Q: What does HSE give for Zn₂Ca₂Sb₂O (space group P6₃/mmc)?
A: The calculated smallest valence-to-conduction band gap at the same k-point is 1.881 eV.

Q: What does HSE06+D3 give for rhombohedral sulphur (space group R3̄) (at 0.5 GPa)?
A: The calculated smallest valence-to-conduction band gap at the same k-point is 3.395 eV.